Calculated properties

Calculations on orthorhombic Cu3In (No. 59) with DFT-r2SCAN yield an energy of formation of -0.01 eV per atom.
Calculations on triclinic C16H20Cl2NiO10 (No. 2) with r2SCAN+rVV10 yield an energy of formation of -0.53 eV per atom.
Calculations on monoclinic InHBr (No. 12) with DFT-HSE06 (remark: doubtful: it includes the strain energy of another functional's geometry) yield an energy of formation of -0.47 eV per atom.
With DFT-r2SCAN, we obtain for triclinic BaLaSbO5 (No. 2) an energy of formation of -2.71 eV per atom.
Calculations on trigonal Ca2N (No. 164) with r2SCAN+rVV10 yield an energy of formation of -0.93 eV per atom.
With DFT-r2SCAN, we obtain for trigonal RbK2DyV2O8 (No. 164) an energy of formation of -2.81 eV per atom.
Calculations on orthorhombic Ga3B2As5 (No. 44) with r2SCAN+rVV10 (remark: doubtful: it includes the strain energy of another functional's geometry) yield an energy of formation of -0.18 eV per atom.
Calculations on tetragonal VCo2Ir (No. 123) with DFT-r2SCAN yield an energy of formation of -0.22 eV per atom.